Computed values

rVV10 run on Pd2Ge3 (No. 194) finished: cell volume V (Z = 2) = 185.0 Å³, volume per atom = 18.50 Å³
DFT-r2SCAN run on MgHg2STe2 (No. 8) finished: cell volume V (12 atoms) = 373.9 Å³
PET-OMat-S (machine-learned potential) run on BaPt2Cd (No. 166) finished: cell volume V (hexagonal axes, Z = 3) = 321.4 Å³
revTPSS run on NbNiAl2 (No. 119) finished: cell volume V (Z = 2) = 115.9 Å³
DFT-PBEsol run on YCrNi4 (F-43m) finished: cell volume V = 319.2 Å³, number of formula units Z = 4
DFT-r2SCAN run on Nb4W2Mo3 (No. 164) finished: cell volume V = 149.5 Å³, number of atoms in the cell = 9
r2SCAN+rVV10 run on Cs2NaYBr6 (No. 87) finished: cell volume V (Z = 2) = 704.0 Å³
DFT-PBE run on GeSiO4 (No. 216) finished: cell volume V = 462.0 Å³, number of formula units Z = 4
r2SCAN+rVV10 run on SrCd2Al2 (I4/mmm) finished: cell volume V = 236.0 Å³, number of formula units Z = 2
DFT-r2SCAN run on Cu2Fe3S3 (No. 119) finished: cell volume V (Z = 2) = 243.7 Å³
DFT-r2SCAN run on NaH2As3O9 (No. 2) finished: cell volume V (Z = 2) = 346.6 Å³, volume per atom = 11.55 Å³
SevenNet-0 (machine-learned potential) run on TiGe2O6 (C222) finished: cell volume V = 325.5 Å³, number of formula units Z = 2
r2SCAN+rVV10 run on Ta2MoO6 (P42/mnm) finished: cell volume V = 207.0 Å³, number of formula units Z = 2, volume per atom = 11.50 Å³
r2SCAN+rVV10 run on RhO(OH) (No. 160) finished: cell volume V (hexagonal axes) = 110.0 Å³, number of atoms in the cell = 12
r2SCAN+rVV10 run on FeCrO2(OH)2 (No. 160) finished: cell volume V (hexagonal axes) = 212.9 Å³, number of formula units Z = 3
DFT-HSE06 run on TiInCl6 (No. 148) finished: cell volume V (hexagonal axes, 24 atoms) = 588.8 Å³, volume per atom = 24.53 Å³